{"compound": "AgCoO2", "space_group": "P63/mmc", "method": "HSE06 hybrid DFT", "electronic permittivity": 7.14, "refractive index": 2.67, "birefringence": 0.200, "reflectance below the gap": 0.207, "electronic polarisability [Å³ per formula unit]": 6.99}
{"compound": "HfS2", "space_group": "Fd-3m, #227", "observed": "HfS2 (P-3m1): electronic permittivity 6.2 (in the basal plane, infrared reflectivity), refractive index 2.49", "method": "r2SCAN meta-GGA", "electronic permittivity": 7.38, "ionic permittivity": 27.0, "refractive index": 2.72, "birefringence": 0.000, "reflectance below the gap": 0.213, "electronic polarisability [Å³ per formula unit]": 11.3}
{"compound": "BeHgSe2", "space_group": "P-4m2, #115", "method": "r2SCAN meta-GGA", "electronic permittivity": 8.15, "ionic permittivity": 9.09, "refractive index": 2.86, "birefringence": 0.072, "reflectance below the gap": 0.232, "electronic polarisability [Å³ per formula unit]": 15.3}
{"compound": "CaSb4Te7", "space_group": "P-3m1", "method": "r2SCAN and r2SCAN+rVV10", "electronic permittivity": 24.7, "ionic permittivity": 70.7, "refractive index": 4.97, "birefringence": 1.399, "reflectance below the gap": 0.442, "electronic polarisability [Å³ per formula unit]": 83.6}